DFT results

Compound & Space group & Case & Functional & Remark & Result \\
\hline
BiFeSbO6 & P312 & - & r²SCAN+U & - & DOS at EF with SOC 0.14 per eV per atom \\
perovskite KMgF3 & Pm-3m & F vacancy & hybrid DFT (HSE06) & - & charge-state transition level (+1/0) referenced to the VBM 7.04 eV; charge-state transition level (+1/0) under the CBM 2.57 eV; charge-state transition level (0/-1) referenced to the VBM 8.47 eV; charge-state transition level (0/-1) under the CBM 1.13 eV \\
GaAl6As5Sb2 & R3m & - & hybrid DFT (HSE06) & - & calculated Eg 0.96 eV \\
Sr2Al2GeO7 & P21 & T = 300 K & DFT (r2SCAN) & - & phonon thermal conductivity (κph) 3.5 W/(m·K); isotopically pure κph 3.5 W/(m·K); lattice thermal conductivity at a grain size of 100 nm 2.2 W/(m·K); lattice heat diffusivity 1.6 mm²/s; CV/V 2.15 MJ/(m³ K); anharmonic phonon line width in % of frequency (heat-capacity-weighted average) 2.0 \\
In3N2P & I-4m2 & - & PET-OMAD-S (machine-learned potential) & - & lowest ω_opt(Γ) (< 0 if imaginary) 67.84 1/cm \\
AuSn2Se4 & Cc & - & r²SCAN+rVV10 & metallic, and in good metals electrons carry most of the heat & ratio of bulk modulus to shear modulus 3.02; speed of longitudinal sound waves 3.17 km s⁻¹; shear sound velocity 1.52 km s⁻¹; mean sound speed 1.71 km s⁻¹; TD 173 K; κ_min 0.40 W/(m·K) \\
CaCuIn & P-62m & - & DFT (r2SCAN) & - & worst-axis ρ0λ 16.7 ×10⁻¹⁶ Ω m² \\
La5O2NS4 & C2/m & Vac_La center, Wyckoff site 4i, x = 0.27, y = 0, z = 0.21 & DD-RSH-CAM & - & charge-state transition level (-1/-3) referenced to the VBM 0.86 eV; charge-state transition level (-1/-3) under the CBM 1.80 eV \\
La3CuO2S3 & Pnma & - & DFT (r2SCAN) & - & bulk modulus B0 90 GPa \\
TiOBr & Pmmn & - & vdW-DF2 & - & E_form -2.33 eV atom⁻¹ \\
MgFe6P4 & P-6m2 & - & HISS & - & density of states within about 0.4 eV of the Fermi energy 0.176 states/eV per atom; GH 168.9 GPa; polycrystalline Young's modulus (Hill) 414.2 GPa; C11 478.7 GPa; C12 126.0 GPa; C13 155.2 GPa \\
Ta2NbB2 & P4/mbm & - & DFT (r2SCAN) & - & calculated Eg 0.00 eV \\